Computed values

[rev-vdW-DF2] Hg2La (space group P6/mmm): volume of the conventional unit cell (Z = 1) = 77.91 Å³
[r²SCAN] In5P3As2 (space group Imm2): volume of the conventional unit cell = 536.3 Å³, number of formula units Z = 2
[PBEsol] Ti3SiO8 (space group C2): volume of the conventional unit cell = 529.1 Å³, number of atoms in the cell = 24, volume per atom = 22.05 Å³
[PET-MAD-S 1.6 (machine-learned potential)] Ga4P3F3 (space group C2): volume of the conventional unit cell (20 atoms) = 339.1 Å³
[PBEsol] cubic Hf3N4 (space group I-43d): volume of the conventional unit cell (Z = 4) = 294.2 Å³
[r²SCAN] LaBa7 (space group Fm-3m): volume of the conventional unit cell = 1972 Å³, number of formula units Z = 4
[HSE06] MnFeF6 (space group P-3): volume of the conventional unit cell = 370.3 Å³, number of atoms in the cell = 24
[r²SCAN+U] MnZnY2O6 (space group P2_1/c): volume of the conventional unit cell = 220.0 Å³, number of formula units Z = 2, volume per atom = 11.00 Å³
[r²SCAN] Pd5CuHg3 (space group P-31m): volume of the conventional unit cell = 294.1 Å³, number of formula units Z = 2, volume per atom = 16.34 Å³
[r²SCAN] Al3C2Si (space group P6_3/mmc): volume of the conventional unit cell = 141.4 Å³, number of atoms in the cell = 12, volume per atom = 11.78 Å³
[r²SCAN] CuZnSe2 (space group R3m): volume of the conventional unit cell (hexagonal axes) = 1027 Å³, number of atoms in the cell = 48, volume per atom = 21.40 Å³
[r²SCAN+rVV10] LuCsS2 (space group R-3m): volume of the conventional unit cell (hexagonal axes, Z = 3) = 327.4 Å³, volume per atom = 27.28 Å³
[PET-OMAD-S (machine-learned potential)] Si3GeO8 (space group C2): volume of the conventional unit cell = 352.6 Å³, number of formula units Z = 2, volume per atom = 14.69 Å³
[r²SCAN] cubic cobalt zirconium hexafluoride (space group Fm-3m): volume of the conventional unit cell = 521.6 Å³, number of formula units Z = 4
[HISS] Au6MnHf (space group C2/m): volume of the conventional unit cell (16 atoms) = 281.9 Å³
[HSE06] GaRhSc (space group Pnma): volume of the conventional unit cell = 203.5 Å³, number of atoms in the cell = 12
[SevenNet-0 (machine-learned potential)] TaTiLaO6 (space group P-31c): volume of the conventional unit cell (Z = 2) = 247.5 Å³, volume per atom = 13.75 Å³
[BLYP] NaBeAs (space group P63/mmc): volume of the conventional unit cell (Z = 2) = 118.6 Å³
[r²SCAN] IrFe14Mn (space group Cmmm): volume of the conventional unit cell (Z = 2) = 390.1 Å³
[HSE06] SnAg2MgTe4 (space group Ama2): volume of the conventional unit cell (32 atoms) = 1079 Å³
[r²SCAN] monoclinic germanium monophosphide: volume of the conventional unit cell = 544.8 Å³, number of formula units Z = 12
[rev-vdW-DF2] Bi2Ba3 (space group P-3m1): volume of the conventional unit cell (5 atoms) = 240.3 Å³
[PBEsol] La2RhSn4 (space group Amm2): volume of the conventional unit cell (14 atoms) = 363.8 Å³
[PET-OMAD-S (machine-learned potential)] InSc2CSn (space group P4/mmm): volume of the conventional unit cell (5 atoms) = 92.37 Å³, volume per atom = 18.47 Å³